First-principles data

Calculations on an yttrium interstitial in LaY7O12 (C2/c) with r2SCAN with HSE06 band edges (remark: further charges may be stable) yield a ZPL energy for hole capture by the +2 charge state of 3.89 eV, a vertical emission energy for radiative hole capture by the +2 state of 3.20 eV and an emission FWHM at 300 K for hole capture in charge state +2 of 0.52 eV.
With r2SCAN + spin-orbit coupling, we obtain for Suzuki-type Na6MnBr8 a magneto-crystalline anisotropy energy density K_MCA of -0.0041 MJ/m³ and a magnetocrystalline energy of -0.010 meV per magnetic atom.
Calculations on C8H4CuN2O4 (Pnma) with r2SCAN+rVV10 yield an average Cu Bader charge of 1.17 e, an average C Bader charge of 0.73 e, an average O Bader charge of -1.23 e, an average N Bader charge of -1.30 e and an average H Bader charge of 0.14 e.
Calculations on InPO4 (F-43m) with DFT-LDA yield a frequency of the lowest Γ-point optical mode (negative values denote imaginary frequencies) of -116.4 cm^-1, an ε∞ (isotropic average) of 2.135, a directionally averaged long-wavelength refractive index of 1.461 and an extraordinary minus ordinary refractive index of 0.000. Experimentally, InPO4 (orthorhombic, Cmcm) has a refractive index of 1.608 (least principal value).